CsTlNiI4 in P21/m / r2SCAN+U+rVV10 / energy above hull (E_hull): 31 meV atom⁻¹ / mass per unit volume: 5.31 g/cm3 / formation energy with SOC: -0.777 eV per atom
Ni2Rh3Ir2 in P-1 / r2SCAN / bulk modulus B0: 267 GPa